Simulation summary

Formula, Method, Remark, Average bond length [Å], ΔE_f [eV/atom]
amorphous Si59Ca26B15 oxynitride with 39% N, r2SCAN+rVV10, a learned potential made the glass, 1.937, -2.269